DFT results

Formula & Space group & Functional & Result \\
\hline
Zn2Sb2O7 & C2/c & SevenNet-0 (machine-learned potential) & volume of the conventional unit cell 657.5 Å³; number of formula units Z 4 \\
tetragonal SRO & I4/mcm, tetragonal & PBE & volume of the conventional unit cell 248.5 Å³; number of formula units Z 4; volume per atom 12.42 Å³ \\
CuBSe2 & C2/m, monoclinic & PBEsol & volume of the conventional unit cell (16 atoms) 283.2 Å³ \\
ordered NbRhSb0.25As0.75 & P-43m, cubic & r2SCAN & volume of the conventional unit cell (12 atoms) 218.0 Å³ \\
Ba2CN2I2 & C2/m, monoclinic & PET-OMAD-S (machine-learned potential) & volume of the conventional unit cell (14 atoms) 404.1 Å³; volume per atom 28.86 Å³ \\
chalcopyrite AgGaSe2 & I-42d & PET-OMAD-S (machine-learned potential) & volume of the conventional unit cell (Z = 4) 388.9 Å³ \\
rutile-type nickel(II) fluoride & - & r2SCAN+U & volume of the conventional unit cell 66.96 Å³; number of atoms in the cell 6; volume per atom 11.16 Å³ \\
beta-nickel monoaluminide & - & PBE & volume of the conventional unit cell 24.21 Å³; number of atoms in the cell 2 \\
TiNb3C3 & R3m & PBEsol & volume of the conventional unit cell (hexagonal axes) 251.9 Å³; number of formula units Z 3 \\
Sr4ScNbO8 & C2/m, monoclinic & PET-OMAD-S (machine-learned potential) & volume of the conventional unit cell (28 atoms) 404.6 Å³ \\
W2SSe3 & Pmn21 & GFN1-xTB (tight binding) & volume of the conventional unit cell (12 atoms) 220.3 Å³ \\
Sc2AlGaO6 & Cm & PBE & volume of the conventional unit cell (20 atoms) 226.5 Å³; volume per atom 11.33 Å³ \\
Fr2CrH4F10 & P21/c, monoclinic & r2SCAN+U & volume of the conventional unit cell (Z = 2) 520.5 Å³ \\
L10 CoPt & P4/mmm, tetragonal & r2SCAN & volume of the conventional unit cell (Z = 1) 26.70 Å³; volume per atom 13.35 Å³ \\
Pr2NiZrO6 & P21/c & r2SCAN+U & volume of the conventional unit cell 260.2 Å³; number of atoms in the cell 20 \\
tetragonal lanthanum dicarbide & - & r2SCAN & volume of the conventional unit cell (6 atoms) 102.8 Å³ \\
PtSb2 & Fm-3m & MACE-MPA-0 (machine-learned potential) & volume of the conventional unit cell 295.1 Å³; number of atoms in the cell 12 \\
BeZnS2 & Pmn21 & HSE06 & volume of the conventional unit cell (8 atoms) 135.3 Å³ \\
ordered chalcopyrite zinc tin phosphide & - & LDA & volume of the conventional unit cell 347.0 Å³; number of formula units Z 4 \\
wurtzite indium nitride & P63mc, hexagonal & PBEsol & volume of the conventional unit cell 63.41 Å³; number of atoms in the cell 4 \\
CaScMn4Si4 & P4/mmm, tetragonal & r2SCAN & volume of the conventional unit cell (10 atoms) 164.9 Å³ \\
MgO & P63mc & PBE & volume of the conventional unit cell (8 atoms) 97.63 Å³ \\
Fe6Co2PtNi & P4mm, tetragonal & HSE06 & volume of the conventional unit cell (10 atoms) 124.6 Å³ \\
sylvite (potassium chloride) & - & r2SCAN+D4 & volume of the conventional unit cell (Z = 4) 246.4 Å³ \\
Pt5Sn & R32, rhombohedral & r2SCAN & volume of the conventional unit cell (hexagonal axes) 288.2 Å³; number of atoms in the cell 18 \\
NiMgAs & F-43m, cubic & HSE06 & volume of the conventional unit cell (Z = 4) 187.2 Å³ \\
MnFeCo & P3m1, trigonal & LDA & volume of the conventional unit cell 29.21 Å³; number of atoms in the cell 3; volume per atom 9.737 Å³ \\
lead chlorocarbonate & P4/mbm, tetragonal & r2SCAN & volume of the conventional unit cell 594.6 Å³; number of atoms in the cell 32 \\
FeNi5 & P2/m, monoclinic & r2SCAN & volume of the conventional unit cell (6 atoms) 64.33 Å³ \\
Li2O & Fm-3m & PBE & volume of the conventional unit cell (12 atoms) 99.00 Å³ \\
L12 MnPt3 & - & HSE06 & volume of the conventional unit cell 60.20 Å³; number of formula units Z 1 \\
CuGeAl2S5 & P3m1 & rev-vdW-DF2 & volume of the conventional unit cell (9 atoms) 158.2 Å³ \\